Calculations on BiCd2PS6 in #36 with GGA-PBEsol yield a theoretical density of 4.644 g/cm³, an average nearest-neighbour interatomic distance of 2.307 Å, a unit-cell edge length a of 10.59 Å, a b-axis lattice constant of 13.22 Å, a unit-cell parameter c of 6.712 Å and an average first-shell bond length around the S site of 2.458 Å. With GW (G0W0@r2SCAN), we obtain for Sn3Bi2Te6 in #166 a theoretical lowest direct bandgap of 0.57 eV, a Z_VBM of 0.77 and a Z_CBM of 0.77.